* CaAg₂ZrF₈ (Pmmm, #47): DFT-r2SCAN energy above hull 61 meV/atom, cohesive energy 4.81 eV/atom, density 4.97 g/cm³
* TiVRhGa (F4̄3m, #216): DFT-r2SCAN energy above hull 0.0 meV/atom, cohesive energy 5.12 eV/atom, density 7.82 g/cm³
* GdSF (P4/nmm, #129): DFT-r2SCAN energy above hull 0.0 meV/atom, cohesive energy 5.93 eV/atom, density 6.86 g/cm³ [expt.: density = 6.85 g/cm³ (tetragonal PbFCl type, X-ray density)]
* HgFe₂Cl₆ (P2₁/c, #14): r2SCAN+U+rVV10 energy above hull 123 meV/atom, density 3.61 g/cm³, formation energy with spin-orbit coupling -0.942 eV/atom
* C2H10AlN (P21/c): r2SCAN+rVV10 energy above hull 267 meV/atom, cohesive energy 3.54 eV/atom, density 0.99 g/cm³
* Fr₂Se₂ (Immm, #71): r2SCAN+rVV10 energy above hull 37 meV/atom, density 5.08 g/cm³, formation energy with spin-orbit coupling -1.066 eV/atom
* BaAl₂Si₃O₄N₄ (Cmc2₁, #36): DFT-r2SCAN energy above hull 0.0 meV/atom, cohesive energy 6.15 eV/atom, density 3.57 g/cm³
* Fr₃CoCl₅ (I4/mcm, #140): r2SCAN+U+rVV10 energy above hull 0.0 meV/atom, density 4.79 g/cm³, formation energy with spin-orbit coupling -1.877 eV/atom